Computed values

When RuPdP (F-43m) is calculated with hybrid DFT (HSE06), the calculated energy gap is 0.0 eV.
We ran rev-vdW-DF2 on HgHO (C2/m) and found that its average distance from the Hg site to its 3 nearest neighbors is 2.200 Å.
We ran DFT (r2SCAN) on LaRh6SiAs3 (P-6m2) and found that its modulus of rigidity is 73.4 GPa, its Young modulus is 196 GPa, its Poisson ratio is 0.33, its ρ is 9.78 g cm⁻³, its bulk modulus under hydrostatic loading is 195 GPa and its elastic anisotropy (universal index) is 0.14.
We ran r2SCAN shifted to the HSE06 gap on MgRh2O4 (Pnma) and found that its refractive index extrapolated to infinite wavelength is 2.60, its ε_inf is 6.77, its RI at 589 nm is 2.77, its optical birefringence (λ → ∞) is 0.040, its 589 nm birefringence is 0.072 and its Abbe number is 12.
We ran r2SCAN+rVV10 on BaSrSeF2 (P4mm) and found that its calculated minimum direct band gap is 2.77 eV.
When cubic MgZrF6 is calculated with HSEsol, the calculated minimum direct band gap is 9.29 eV, the ρ is 3.05 g cm⁻³ and the energy relative to the most stable decomposition products is -18 meV/atom.
We ran r2SCAN+rVV10 with dielectric-dependent hybrid r2SCAN band edges on I-42d ZnSnAs2(110) on I-42d CdSnAs2(110) (remark: not checked against measurements) and found that its valence band lineup (ZnSnAs2 measured from CdSnAs2) is 0.02 eV and its conduction band lineup (ZnSnAs2 measured from CdSnAs2) is 0.46 eV.
We ran hybrid DFT (HSE06) on a Bi monovacancy (VBi) in BiCuW2O8 (P-1) and found that its (-2/-3) charge transition level above the VBM is 0.60 eV and its (-2/-3) charge transition level below the CBM is 1.75 eV.